[PET-MAD-S 1.6+D3(BJ) (machine-learned potential)] KYF2I2 (R3m), sheet, 3 layers: cleavage energy E_cl = 0.65 J/m²
[r2SCAN, Reuss's bound at 300 K] thallium uranium oxide TlUO₃ (Pm3̄m, cubic): Reuss bulk modulus K_R at 300 K (r2SCAN) = 144 GPa
[r2SCAN] TiGeO₄ (P2₁2₁2, orthorhombic): maximum electromechanical coupling coefficient k_t² = 0.5 %, maximum longitudinal piezoelectric strain coefficient = 3.3 pC/N, largest e_33 over all crystal orientations = 0.69 C/m², maximum effective transverse piezoelectric coefficient e31,f = 1.14 C/m², maximum piezoelectric voltage constant g_33 = 12.3 mV m/N, max. harvester FoM e31,f²/ε = 4.7 GPa
[PBE] FeAg intermetallic (P4/mmm, tetragonal) (remark: doubtful: the cell and its end members may not have kept one structure): mixing energy relative to Ag and Fe in the Fm3̄m structure = 311.5 meV atom⁻¹
[LDA] B2 PdSc: electronic density of states near the Fermi level (within about 0.4 eV) = 0.718 states/eV per atom
[a fit to the RPA's screening (on r2SCAN's bands)] rubidium tin chloride Rb₄SnCl₆ (R3̄c, rhombohedral): screening parameter = 1.21 Å⁻¹
[PBEsol] ThS (Fm-3m): electronic density of states near the Fermi level (within about 0.2 eV) = 0.639 states/eV per atom
[LDA] TaTiRh6 (Fm-3m): ΔH_f = -0.64 eV per atom